Computed values

crystal  space group  case  method  remark  theoretical VBM–CBM gap [eV]  experiment
PrTiGe  P4/nmm  +0.8% biaxial strain in the (100) plane  DFT-PBEsol  -  0.00  -
C4H9FeN2O2S  C2/m  -  DFT-HSE06  -  3.41  -
C8H8HoNO9  P-1  -  DFT-HSE06  4f levels left out  3.84  -
triclinic MnP₂RbSe₇  P1  -  DFT-HSE06  -  0.14  -
alpha-tin monosulfide  Pnma  (001) plane strained biaxially by +3%  DFT-r2SCAN  -  1.33  unstrained SnS (herzenbergite, Pnma): band gap 1.1 eV (indirect)
ZrTiSe2Te2  P3m1  -1% uniaxial strain along [11-20]  HSE06+D3(BJ)  -  0.00  -
tetragonal O₆PdScTe  P4₂nm  -  DFT-HSE06  -  0.52  -
CaCo2Si2  I4/mmm  -  DFT (LDA)  -  0.00  -
orthorhombic Ga₂Ta  Cmcm  -  DFT-r2SCAN  -  0.00  -
trigonal Mg₆S₅Se  P-3m1  -  DFT-HSE06  -  2.92  -
monoclinic AgF₄Mn  P2₁/c  -  DFT-HSE06  -  2.92  -
orthorhombic PbSiY₂  Amm2  cell parameters taken from Y₂SiGe  MS1  -  0.00  -
YAuO2  R-3m  -  DFT-HSE06  -  3.67  -
Ta5Mo3  P4/mmm  -  rVV10  -  0.00  -
trigonal K₃LuNb₂O₈  P-3m1  -  r²SCAN+D3(BJ)-ATM  -  4.93  -
Sr2Ni5Zn5  Pmmm  -  DFT-r2SCAN  -  0.00  -
(110) tetragonal C₅Hf₄Zr surface  I4/m  15.5 Å slab  DFT-HSE06  -  0.00  -
rhombohedral Cu₅Sn  R32  -  mTASK  -  0.00  Cu5Sn (phase not stated): band gap 0 eV (metallic, no gap)
trigonal Ba₃Bi₂O₉Te  P-3c1  geometry: r2SCAN  QSGW with the vertex  -  4.34  -
KLaPaS4  Imma  -  DFT-HSE06  -  1.80  -
trigonal AtBiNiO₆  P-31c  -  r²SCAN+U  -  0.54  -
trigonal Ac₂AsH₂I  P-3m1  -  DFT-HSE06  -  2.17  -
tetragonal Co₅Ti₄V  P4/mmm  -  DFT-r2SCAN  -  0.00  -
trigonal CSiSn₆  P3m1  (0001) plane strained biaxially by -0.75%  BEEF-vdW  -  0.00  -
tetragonal Al₄As₂GaSb₃  I-4m2  -1.5% biaxial (001) strain at constant perpendicular cell length  DFT-r2SCAN  -  1.24  -
tetragonal Bi₄La₅Sb  I4/m  under uniaxial strain of +2% in the [001] direction, other dimensions fixed  DFT-r2SCAN  -  0.00  -
orthorhombic Ge₄MoTi  F222  -  HISS  -  0.00  -
orthorhombic Ga₃PtRu₂  Cmmm  -  DFT-PBEsol  -  0.00  -
β-vanadyl phosphate  -  -  DFT-HSE06  -  3.29  -
rhombohedral KSSeY  R3m  -  DFT-HSE06  -  2.91  -
Sc3GeSe2  Immm  +3% uniaxial strain along [100]  DFT-r2SCAN  -  0.00  -
rhombohedral BaHf₂O₆Sr  R3  -  GLLB-SC  -  8.12  -